With DFT (r2SCAN), we obtain for Ba$_5$Co$_2$N$_4$ [No. 130] (temperature: 300) a share of the heat-carrying phonons' scattering that is by four-phonon collisions at 300 K by the Boltzmann equation in r2SCAN of 10.5 % and a free path beyond which half of the heat is carried at 300 K by the Boltzmann equation in r2SCAN of 27.5 nm. Calculations on AlVO$_2$(OH)$_2$ [No. 12] (temperature: 300) with r2SCAN+rVV10 yield a share of the heat-carrying phonons' scattering that is by four-phonon collisions at 300 K by the Boltzmann equation in r2SCAN of 3.5 % and a free path beyond which half of the heat is carried at 300 K by the Boltzmann equation in r2SCAN of 79.3 nm. Calculations on Sr$_3$Eu$_3$Mg$_2$Si$_4$O$_{16}$ [No. 13] (temperature: 300) with DFT (r2SCAN) yield a share of the heat-carrying phonons' scattering that is by four-phonon collisions at 300 K by the Boltzmann equation in r2SCAN of 17.8 % and a free path beyond which half of the heat is carried at 300 K by the Boltzmann equation in r2SCAN of 2.2 nm. Calculations on EuGd3S4 [R-3m] (temperature: 300) with DFT (r2SCAN) yield a share of the heat-carrying phonons' scattering that is by four-phonon collisions at 300 K by the Boltzmann equation in r2SCAN of 35.2 % and a free path beyond which half of the heat is carried at 300 K by the Boltzmann equation in r2SCAN of 497.4 nm.